According to r2SCAN meta-GGA, LiBa2LuSi2 (P-4m2) has a unit-cell volume of 175.0 Å³, a number of formula units Z of 1 and a volume per atom of 29.16 Å³.
According to r2SCAN meta-GGA, Cs2AuCuTeSe (P1) has a unit cell volume of 247.1 Å³, a number of atoms in the cell of 6 and a volume per atom of 41.18 Å³.
At the DFT (PBEsol) level, CsTlTiF6 (P3m1) shows a unit-cell volume (Z = 1) of 159.5 Å³.
According to r2SCAN meta-GGA, LaS2 (lanthanum disulphide) (Immm) has a conventional cell volume of 319.2 Å³ and a number of atoms in the cell of 12.
According to PET-OMAD-S (machine-learned potential), MgCO3 (magnesium carbonate) (Pnma) has a cell volume V of 192.7 Å³ and a number of formula units Z of 4.
At the r2SCAN meta-GGA level, LaB2 (P6/mmm) shows a unit cell volume of 41.36 Å³ and a number of formula units Z of 1.
According to r2SCAN+rVV10, ThReCl (P-3m1) has a cell volume V of 158.3 Å³, a number of atoms in the cell of 6 and a volume per atom of 26.38 Å³.
According to DFT (PBEsol), ordered Cd0.5Zn0.5Cl2 (I-4) has a cell volume of 333.8 Å³, a number of atoms in the cell of 12 and a volume per atom of 27.82 Å³.
At the r2SCAN meta-GGA level, Cs3YF6 (P-1) shows a volume of the unit cell (Z = 1) of 237.8 Å³.
At the DFT (PBEsol) level, TiPdAs (P-62m) shows a unit cell volume (9 atoms) of 137.9 Å³.
According to DFT (PBEsol), SrZn3Ga (I4mm) has a cell volume (Z = 2) of 195.8 Å³.
At the r2SCAN meta-GGA level, K6CdO4 (P6_3mc) shows a conventional cell volume (22 atoms) of 429.7 Å³.
At the r2SCAN+U level, NaMn(SO4)2 (C2/m) shows a unit cell volume of 292.1 Å³ and a number of formula units Z of 2.
At the r2SCAN+rVV10 level, TeSnO4 (P2_13) shows a cell volume V (Z = 4) of 389.0 Å³.
According to DFT (PBEsol), LuN (lutetium mononitride) (Fm-3m) has a unit cell volume (Z = 4) of 103.7 Å³ and a volume per atom of 12.96 Å³.
At the r2SCAN meta-GGA level, TiAl3-type TaGa3 shows a cell volume of 125.2 Å³ and a number of atoms in the cell of 8.